crystal & space group & theory & result \\
\hline
Ba3CaP2O & #123 & GGA-PBE & unit cell volume (7 atoms) 240.8 Å³; volume per atom 34.39 Å³ \\
SrCa2Au3 & P4/mmm & MACE-MPA-0 (machine-learned potential) & cell volume V 153.8 Å³; number of formula units Z 1; volume per atom 25.63 Å³ \\